CaLaY2 (space group P4mm) by r2SCAN meta-GGA => net magnetic moment 0.00 μB/formula unit
TcOsAl2 (space group Fm-3m) by r2SCAN meta-GGA => net magnetic moment 0.00 μB/formula unit
BaSrCu6O8 (space group Immm) by r2SCAN+D4 (remark: another spin order may be lower) => net magnetic moment 2.00 μB/formula unit
Sr2Ta2Mo2O13 (space group Fmm2) by r2SCAN meta-GGA => net magnetic moment 0.00 μB/formula unit